DFT results

* Ni7Cu3 (space group C2/m): r²SCAN + spin-orbit coupling spin magnetisation 0.44 T [experiment: Cu0.3Ni0.7 (alloy): saturation magnetisation = 0.17 T (150 K, 23.4 nm thick film, at 4.5 kOe, polarized neutron reflectometry)]
* Cu2Al3 (space group P-3m1): OFR2 density of states within about 0.4 eV of the Fermi level 0.255 states/eV per atom